DFT-PBEsol run on ordered Mg0.5Zn0.5O in Cmmm finished: unit cell volume = 198.2 Å³, number of atoms in the cell = 16
PET-OMAD-S (machine-learned potential) run on diyttrium carbide in R-3m finished: conventional cell volume (hexagonal axes) = 200.2 Å³, number of formula units Z = 3
r2SCANh run on pyrite-type zinc diselenide finished: cell volume V = 250.0 Å³, number of atoms in the cell = 12
DFT-PBEsol run on LiNa3F4 in Pm-3m finished: volume of the conventional unit cell = 92.17 Å³, number of formula units Z = 1
DFT (r2SCAN) run on tellurium in Pm-3m finished: cell volume V (1 atom) = 32.45 Å³
SevenNet-l3i5 (machine-learned potential) run on CrBiF6 in R-3 finished: unit cell volume (hexagonal axes) = 395.3 Å³, number of formula units Z = 3
DFT (r2SCAN) run on TaNaN2 in I-42d finished: unit cell volume (Z = 4) = 249.6 Å³
SevenNet-l3i5 (machine-learned potential) run on RuCu2Al3 in P-3m1 finished: unit cell volume = 79.79 Å³, number of formula units Z = 1, volume per atom = 13.30 Å³